Li<sub>2</sub>IrAl (space group I4/mmm, #139)
functional: LAK
remark: doubtful
density of states within about 0.2 eV of the Fermi energy: 0.413 states/eV per atom
average Fermi velocity: 6.469 10⁵ m/s

TlZr<sub>3</sub>S (space group Cmcm, #63)
functional: r²SCAN
imaginary part of the interband dielectric function at 0.5 eV: 51
imaginary part of the interband dielectric function at 0.75 eV: 36
imaginary part of the interband dielectric function at 1 eV: 26
imaginary part of the interband dielectric function at 1.25 eV: 25
imaginary part of the interband dielectric function at 1.5 eV: 26
imaginary part of the interband dielectric function at 2 eV: 19

ZnAu<sub>4</sub>Sr (space group C2/m, #12)
functional: r²SCAN
D(E<sub>F</sub>) with spin-orbit interaction: 0.34 per eV per atom

K<sub>2</sub>ZrB<sub>2</sub>O<sub>6</sub> (space group R-3m, #166), K vacancy
functional: r²SCAN with HSE06 band edges
remark: further charges may be stable
ZPL energy for electron capture by the 0 charge state: 4.41 eV
relaxation energy E<sub>rel</sub> (electron capture, initial charge 0): 1.09 eV
mean phonon energy E<sub>ph</sub> for capture of an electron by the 0 charge state: 81 meV
lower bound to the Huang-Rhys S factor for electron capture at a centre in charge state 0: 13.4
classical CC-diagram barrier to nonradiative electron trapping by a defect of charge 0: 2.53 eV
photoluminescence peak energy for radiative recombination of a conduction-band electron with the defect in charge state 0: 3.32 eV

Pt<sub>12</sub>Rh<sub>3</sub>Cr (space group P4/mmm, #123)
functional: r²SCAN
avg. Bader charge (Cr): 1.19 e
avg. Bader charge (Rh): 0.28 e
avg. Bader charge (Pt): -0.17 e

CuNbTi<sub>2</sub> (space group P4/mmm, #123)
functional: r²SCAN
nearest-neighbour Ti–Cu distance: 2.72 angstrom
nearest-neighbour Ti–Nb distance: 2.77 angstrom

VMn<sub>2</sub>F<sub>6</sub> (space group P4<sub>2</sub>/mnm, #136), 300 K
functional: r²SCAN+U
a-axis phonon thermal conductivity κ<sub>ph</sub>: 6.2 W m-1 K-1
κ<sub>lat</sub> (b axis): 6.2 W m-1 K-1
phonon thermal conductivity parallel to c: 8.7 W m-1 K-1

C<sub>38</sub>H<sub>36</sub> (space group P-1, #2)
functional: r²SCAN+rVV10
hole effective mass at 19° from the a axis: 2.6 mₑ
hole effective mass at 20° from the normal to the ac plane: 6.0 mₑ
hole effective mass perpendicular to the ab plane: 8.9 mₑ

AgMg<sub>8</sub>Li<sub>3</sub>(40-1) surface (space group C2/m, #12)
functional: r²SCAN
surface formation energy: 0.76 J/m²

CuRhNi<sub>2</sub>Sc<sub>4</sub> (space group R-3m, #166)
functional: r²SCAN
reflectance trough wavelength: 410 nm
dip reflectivity R<sub>dip</sub>: 32 %

Fe<sub>8</sub>VHf<sub>3</sub> (space group R3m, #160)
functional: GGA-PBEsol
remark: doubtful
cell volume per atom: 13.1 A^3/atom

SnPt<sub>4</sub>Sc<sub>5</sub> (space group P4/mmm, #123)
functional: r²SCAN
D(E<sub>F</sub>) with spin-orbit interaction: 0.52 per eV per atom

AgPdMgGe (space group F-43m, #216)
functional: r²SCAN
density of electronic states at ε<sub>F</sub>: 0.26 per eV per atom

TlPuO4 (space group P21/c)
functional: r²SCAN shifted to the HSE06 gap
long-wavelength index of refraction: 2.28
electronic part of the relative permittivity (ε<sub>el</sub>): 5.20
refractive index at a wavelength of 589 nm: 2.42
long-wavelength birefringence: 0.184
Δn at 589 nm: 0.203
Abbe number: 11

Ti<sub>10</sub>SiSb<sub>5</sub> (space group I422, #97), face: (0 0 1)
functional: r²SCAN
Wulff-shape surface energy Σγ_hkl A<sub>hkl</sub>/ΣA_hkl: 1.41 J/m²
fraction of the Wulff shape covered by the predominant {hkl} family: 29 %
flatness of the crystal's equilibrium form: 1.15
Wulff shape elongation: 1
ECS sphericity: 0.98
ΔE<sub>f</sub> (5 nm particle): -0.414 eV/atom

CuLa<sub>2</sub>Si<sub>3</sub> (space group Imm2, #44)
functional: r²SCAN
net magnetization: 0.06 μ_B/atom

RuFe<sub>3</sub>Ta<sub>4</sub> (space group P4/mmm, #123)
functional: r²SCAN
bulk elastic modulus: 226 GPa

α-AuSe, electron transport
functional: r²SCAN with spin–orbit coupling
remark: The undoped crystal's own electrons and holes change the coefficient by 10 μV/K or more up to 10²⁰ per cm³ at 300 K, up to 10²¹ at 600 K and up to 10²¹ at 900 K, and the second set's often at heavier doping and lower temperature too. Those values hang on the overlap, and on giving electrons and holes the same relaxation time. r2SCAN can close a real gap. HSE06 gives these bands no gap
S at carrier concentration 1e+21 cm⁻³ and T = 300 K: -17 uV/K

Al<sub>9</sub>Mg<sub>2</sub>Y (space group R-3m, #166)
functional: r²SCAN
remark: metallic, and in good metals electrons carry most of the heat
Pugh's ratio B/G: 2.25
speed of sound (longitudinal): 6.52 km/s
transverse speed of sound: 3.44 km/s
average sound velocity: 3.85 km/s
Debye temperature T<sub>D</sub>: 433 K
minimum lattice thermal conductivity κ<sub>min</sub>: 1.1 W m-1 K-1

V<sub>2</sub>Ca<sub>3</sub>O<sub>8</sub> (space group C2/m, #12)
functional: r²SCAN
ρ: 3.46 g/cc
measured: V2Ca3O8 (II, trigonal, R3c): density 3.172 g/cm³

ZnCr4Se8 (space group F-43m)
functional: r²SCAN
bulk elastic modulus: 57 GPa

Bi<sub>3</sub>LuO<sub>6</sub> (space group R-3, #148)
functional: r²SCAN shifted to the HSE06 gap
threshold energy for direct absorption of 1 per micrometer: 3.58 eV
computed E<sub>onset</sub> − E<sub>g</sub>: 0.13 eV
threshold energy for direct absorption of 10 per micrometer: 4.01 eV
α<sub>dir</sub>(589 nm): 0.00 per μm
ideal solar cell efficiency η (thickness L = 0.5 μm, direct absorption): 0.9 %

MnBaF<sub>4</sub> (space group I4<sub>1</sub>/amd, #141)
functional: r²SCAN+U
m<sub>e</sub>*: 0.66 mₑ

PtS-type PtO
functional: HSE06 with spin-orbit coupling
E<sub>inv</sub> (HSE06, negative for inverted bands): 0.97 eV
HSE06+SOC band gap: 0.97 eV

InNb<sub>2</sub>Ti<sub>2</sub> (space group C2/m, #12)
functional: r²SCAN
magnetization: 0.27 T
spin polarization ratio at the Fermi level: 32 %

amorphous La0.7Si0.3O1.65 on GaN
functional: r²SCAN with hybrid band edges
remark: a learned potential made the glass
valence band offset (VBO, barrier for holes from GaN into La<sub>0.7</sub>Si<sub>0.3</sub>O<sub>1.65</sub>): 0.392 eV

ZnTe (space group Cmcm), electrons
functional: r²SCAN with spin–orbit coupling
remark: The undoped crystal's own electrons and holes change the coefficient by 10 μV/K or more up to 10²¹ per cm³ at 300 K, up to 10²¹ at 600 K and up to 10²¹ at 900 K, and the second set's often at heavier doping and lower temperature too. Those values, of which some even have their sign reversed, hang on the overlap, and on giving electrons and holes the same relaxation time. r2SCAN can close a real gap
S at carrier concentration 1e+18 cm⁻³ and T = 300 K: 9 uV/K
S at carrier concentration 1e+19 cm⁻³ and T = 300 K: 9 uV/K
S at carrier concentration 1e+20 cm⁻³ and T = 300 K: 9 uV/K
S at carrier concentration 1e+21 cm⁻³ and T = 300 K: 9 uV/K

PdSrTeO<sub>6</sub> (space group P312, #149)
functional: r²SCAN
elastic constant C<sub>11</sub>: 221 GPa
elastic constant C<sub>12</sub>: 107 GPa
elastic constant C<sub>13</sub>: 61.7 GPa
elastic constant C<sub>33</sub>: 116 GPa
elastic constant C<sub>44</sub>: 44.0 GPa
elastic constant C<sub>15</sub>: -14.0 GPa

FeZnCu<sub>4</sub>Ge<sub>2</sub>S<sub>8</sub> (space group Amm2, #38)
functional: r²SCAN
Pugh's ratio B/G: 2.31
speed of sound (longitudinal): 5.47 km/s
transverse speed of sound: 2.87 km/s
average sound velocity: 3.21 km/s
Debye temperature T<sub>D</sub>: 361 K
minimum lattice thermal conductivity κ<sub>min</sub>: 0.89 W m-1 K-1

In4Al4P3As5 (space group Cm)
functional: GGA-PBEsol
bulk elastic modulus: 68 GPa

half-Heusler SnNiZr
functional: rev-vdW-DF2
formation energy: -0.72 eV/atom

La2Cu3Ga4Sn (space group P-4m2)
functional: r²SCAN
density of electronic states at ε<sub>F</sub>: 0.37 per eV per atom